Simulation summary

Q: What does DFT-r2SCAN give for Li$_2$YON (space group P3m1, trigonal)?
A: The magnetic moment is 0.00 μB per formula unit.

Q: What does r2SCAN+rVV10 give for K$_3$TlTiO$_2$F$_4$ (space group Cm, monoclinic)?
A: The magnetic moment per formula unit is 0.00 μB.

Task: estimate the DFT-r2SCAN result for K$_2$Nb$_2$O$_5$ (space group P4/mmm, tetragonal) (remark: the magnetic order is undecided).
Answer: total spin moment 1.82 μB per formula unit

Task: estimate the DFT-r2SCAN result for TiFeCo$_2$Sb$_2$ (space group P-4m2, tetragonal).
Answer: magnetic moment 4.00 μB/formula unit

Task: estimate the r2SCAN+U+rVV10 result for Mn$_2$SnCl$_6$ (space group P-31m, trigonal).
Answer: magnetic moment 0.00 μB/formula unit

Task: estimate the DFT-r2SCAN result for OsBe$_4$Si (space group F-43m, cubic).
Answer: total magnetic moment per formula unit 0.00 μB

Task: estimate the DFT-r2SCAN result for FeGa (space group P6/mmm, hexagonal) (remark: other calculations of this phase find no net moment).
Answer: total magnetization per formula unit 2.00 μB

Q: What does DFT-r2SCAN give for V$_4$WMo$_3$O$_{22}$ (space group Cc, monoclinic)?
A: The magnetic moment per formula unit is 0.00 μB.

Q: What does DFT-r2SCAN give for PrRuGe (space group P4/nmm) (remark: 4f moments left out)?
A: The total magnetization per formula unit is 0.00 μB.

Task: estimate the DFT-PBEsol result for Ni$_5$O$_8$ (space group F-43m, cubic).
Answer: net moment per formula unit 0.02 μB

Task: estimate the r2SCAN+rVV10 result for CsCrCu$_3$As$_2$ (space group Pnma, orthorhombic).
Answer: total spin moment per formula unit 0.00 μB

Q: What does r2SCAN+rVV10 give for BaTa26W20As4 (space group P4/mmm)?
A: The total spin moment is 0.00 μB/formula unit.

Q: What does r2SCAN+U give for Cs$_4$Np$_3$O$_{10}$ (space group I4/mmm, tetragonal)?
A: The magnetic moment per formula unit is 0.00 μB.

Q: What does DFT-r2SCAN give for PdAu (space group Pm-3m, cubic)?
A: The net moment per formula unit is 0.00 μB.

Q: What does PBE+U give for CuMnAsO$_4$ (space group Pnma, orthorhombic)?
A: The magnetic moment is 0.00 μB per formula unit.

Task: estimate the DFT-r2SCAN result for Pt$_4$Cu$_4$Zn (space group I4/mmm, tetragonal).
Answer: M$_{tot}$ 0.00 μB per formula unit

Task: estimate the DFT-r2SCAN result for Cs$_2$Rb$_7$Br$_9$ (space group Amm2, orthorhombic).
Answer: net moment 0.00 μB/formula unit

Q: What does DFT-PBE give for LaAu$_2$ (space group Fd-3m, cubic)?
A: The total spin moment per formula unit is 0.00 μB.

Q: What does DFT-PBEsol give for MnAg$_3$Se$_4$ (space group I-42m, tetragonal)?
A: The total spin moment is 2.04 μB per formula unit.

Task: estimate the DFT-r2SCAN result for La2RuRhGe2 (space group P-4m2).
Answer: total magnetization per formula unit 0.00 μB

Task: estimate the DFT-r2SCAN result for Na$_2$AuCoO$_4$ (space group Pm, monoclinic).
Answer: total magnetic moment 0.00 μB per formula unit

Q: What does SOGGA11 give for TiNiCo$_2$ (space group P4/mmm, tetragonal)?
A: The net moment is 1.29 μB/formula unit.

Task: estimate the DFT-PBEsol result for DyScRu$_4$Si$_2$C$_2$ (space group Amm2, orthorhombic) (remark: 4f moments left out).
Answer: net moment per formula unit 0.00 μB

Task: estimate the DFT-r2SCAN result for YZnGaO$_4$ (space group Pnma, orthorhombic).
Answer: total magnetization per formula unit 0.00 μB

Task: estimate the DFT-r2SCAN result for Ti2MnPtSb2 (space group R3m).
Answer: total magnetic moment 1.00 μB per formula unit

Task: estimate the r2SCAN+rVV10 result for K2BaBr4 (space group I-42d).
Answer: magnetic moment 0.00 μB per formula unit

Task: estimate the r2SCAN+U result for Fe$_3$O$_4$ (space group P2/m, monoclinic).
Answer: magnetic moment 5.00 μB/formula unit

Q: What does DFT-PBEsol give for URhSn$_5$ (space group P4/mmm, tetragonal) (remark: another spin order may be lower)?
A: The net moment is 2.30 μB/formula unit.

Task: estimate the r2SCAN+rVV10 result for gamma-Si$_3$N$_4$.
Answer: total magnetic moment per formula unit 0.00 μB

Task: estimate the DFT-r2SCAN result for CaSnN2 (space group R-3m).
Answer: magnetic moment 0.00 μB per formula unit

Q: What does DFT-PBEsol give for CoPd$_3$ (space group I4/mmm, tetragonal)?
A: The magnetic moment is 2.92 μB/formula unit.

Q: What does DFT-r2SCAN give for Pd$_3$Ni (space group C2/c, monoclinic) (remark: another spin order may be lower)?
A: The magnetic moment is 2.00 μB/formula unit.